Calculated properties

Formula & Space group & Theory & ΔH$_{f}$ [eV per atom] \\
\hline
PbCdTeO$_{6}$ & P-31c, no. 163 & r²SCAN & -1.11 \\